Computed values

Task: estimate the GGA-PBE result for Cu7PbSn [P4/nmm].
Answer: magnetic moment 0.00 μB/formula unit

Q: What does r²SCAN give for Li3AlP2 [Cmce]?
A: The total spin moment is 0.00 μB per formula unit.

Task: estimate the SCAN result for Fe2MnPtB4 [Pm] (remark: another spin order may be lower).
Answer: total spin moment 5.44 μB per formula unit

Q: What does r2SCANh give for CsXeF2(BF4) [P3m1]?
A: The total magnetic moment is 0.00 μB per formula unit.

Q: What does r²SCAN give for Sc2PSe [P4/mmm]?
A: The magnetic moment is 0.00 μB/formula unit.

Task: estimate the GGA-PBEsol result for TiTaNb2Co8 [P3m1] (remark: doubtful; another spin order may be lower).
Answer: magnetic moment 3.11 μB per formula unit

Q: What does HSE give for Bi4Ta2O11 [P-1]?
A: The total spin moment is 0.00 μB per formula unit.

Task: estimate the GGA-PBEsol result for ZrPtP [P63/mmc].
Answer: magnetic moment 0.00 μB per formula unit

Task: estimate the r2SCAN+rVV10 result for Li3CeY2Te6 [C2/m].
Answer: total spin moment 1.00 μB per formula unit

Q: What does r2SCAN+SOC give for EuMn2P2 [P-3m1] (remark: other calculations of this phase find no net moment)?
A: The total spin moment is 11.56 μB per formula unit.

Task: estimate the r2SCAN+rVV10 result for PbSnTe2 [Pmc21].
Answer: net moment 0.00 μB/formula unit

Q: What does r²SCAN give for Eu2Te4O11 [C2/c] (remark: the magnetic order is undecided)?
A: The total magnetization per formula unit is 12.00 μB.

Q: What does r²SCAN give for K4LiNp3O12 [Im-3m]?
A: The total spin moment per formula unit is 0.00 μB.

Task: estimate the GGA-PBEsol result for VFeC [P3m1] (remark: doubtful; another spin order may be lower).
Answer: net moment per formula unit 1.06 μB

Q: What does r2SCAN+U+rVV10 give for VSbO4Se [P1]?
A: The total magnetic moment is 0.00 μB/formula unit.

Task: estimate the r2SCAN+rVV10 result for Fe2NiPb [F-43m] (remark: another spin order may be lower).
Answer: total magnetic moment 5.74 μB per formula unit